Calculated properties

According to DFT-PBEsol, rock-salt ScN [Fm-3m] has a unit-cell volume of 89.08 Å³, a number of atoms in the cell of 8 and a volume per atom of 11.13 Å³.

According to r²SCAN+rVV10, Cs₄USe₅ [#79] has a unit-cell volume (Z = 2) of 793.6 Å³.

According to r²SCAN+rVV10, NaLiCl₂ [#227] has a unit-cell volume of 1212 Å³, a number of formula units Z of 16 and a volume per atom of 18.94 Å³.

At the PET-OMAD-S+D3(BJ) (machine-learned potential) level, Cs₂RbYCl₆ [#225] shows a unit cell volume (Z = 4) of 1385 Å³.

According to BLYP, SrRuCoAs₂ [#119] has a conventional cell volume of 206.8 Å³ and a number of atoms in the cell of 10.

At the PET-OMat-S (machine-learned potential) level, RhPdZnAl [P4mm] shows a cell volume V (4 atoms) of 56.06 Å³.

At the WC level, 2H-silicon carbide [#186] shows a unit cell volume of 41.60 Å³, a number of atoms in the cell of 4 and a volume per atom of 10.40 Å³.

According to DFT-PBEsol, Ta₄Nb₃ [#139] has a conventional cell volume (Z = 2) of 246.6 Å³.

At the PET-OMat-S (machine-learned potential) level, TaTi₂C₃ [#71] shows a volume of the unit cell of 126.7 Å³, a number of atoms in the cell of 12 and a volume per atom of 10.56 Å³.

At the DFT-r2SCAN level, KSc₃O₅ [#187] shows a unit cell volume of 117.5 Å³, a number of formula units Z of 1 and a volume per atom of 13.06 Å³.

At the DFT-PBEsol level, Hf₂Nb₃TiC₆ [#12] shows a volume of the unit cell of 269.3 Å³ and a number of formula units Z of 2.

At the r²SCAN+D3(BJ) level, Sb₂Te₃ (antimony telluride) [#42] shows a conventional cell volume (Z = 4) of 670.2 Å³.

According to r²SCAN+rVV10, ScAlTe [#129] has a unit cell volume of 135.2 Å³, a number of atoms in the cell of 6 and a volume per atom of 22.53 Å³.

According to SevenNet-0 (machine-learned potential), YInO3 [C2/m] has a volume of the conventional unit cell (20 atoms) of 292.5 Å³.

According to DFT-r2SCAN, MoSbAs [Cmc21] has a volume of the conventional unit cell (12 atoms) of 233.6 Å³.

At the DFT-HSE06 level, AlYAg₂ [#225] shows a volume of the unit cell (Z = 4) of 317.3 Å³ and a volume per atom of 19.83 Å³.